Simulation summary

DFT-r2SCAN gives AuBaF6 [P-1] a root mean square displacement (RMSD) of F along the crystallographic a axis at 298 K of 0.122 Å, an rms displacement of F along the b axis at 298 K of 0.131 Å and a 298 K rms displacement ⟨u_c²⟩^(1/2) of fluorine atoms of 0.130 Å.
r²SCAN+rVV10 gives InYbCsSe3 [Cmcm] a magnetization M of 0.02 μB per atom.
DFT-r2SCAN predicts that InRh6Y5 [Immm] has a CIE 1976 lightness of 72, a colour parameter a* of 5, a b* coordinate in CIELAB colour space of 11 and a CIE 1976 a,b chroma of 12.
DFT-r2SCAN gives amorphous molybdenum-titanium-nitrogen (58 at.% Mo, 9 at.% Ti and 33 at.% N) (remark: a learned potential made the glass; some cells are partly ordered; this method failed its lab check) a total thermal conductivity (T = 100 K) of 1.79 W/(m·K), a total thermal conductivity (T = 150 K) of 2.53 W/(m·K), a total thermal conductivity (T = 200 K) of 3.23 W/(m·K), a total thermal conductivity (T = 250 K) of 3.92 W/(m·K), a total thermal conductivity (T = 400 K) of 5.98 W/(m·K) and a total thermal conductivity (T = 500 K) of 7.40 W/(m·K).